Calculated properties

At the PET-OMAD-S (machine-learned potential) level, cubic YAg2Al (Fm-3m) shows a bulk modulus of 87 GPa.